[N12] monoclinic Cd3Zn13Au2Se12Te6 (Cm), intermediate pair configuration (remark: doubtful: it includes the strain energy of another functional's geometry): defect–defect interaction energy (negative if attractive) = -0.162 eV
[PET-OMat-S (machine-learned potential)] monoclinic Sn2Ge2BSi7 (Cm), well-separated dopants: defect–defect interaction energy (negative if attractive) = -0.365 eV